Calculated properties

Ba2Cu6As3 (P-62m) by r²SCAN => color coordinate L* 70, colour parameter a* 6, CIELAB b* (+ yellow, − blue) -4, chroma C* 7
VWMo6 (Cmmm, orthorhombic) by r²SCAN => color coordinate L* 81, colour parameter a* 1, CIELAB b* (+ yellow, − blue) 0.00, chroma C* 1
VRu2Be (P4/mmm) by r²SCAN => color coordinate L* 82, colour parameter a* 0.00, CIELAB b* (+ yellow, − blue) -3, chroma C* 3
Ba2RhSn6 (P-3m1, trigonal) by r²SCAN => color coordinate L* 80, colour parameter a* 0.00, CIELAB b* (+ yellow, − blue) 3, chroma C* 3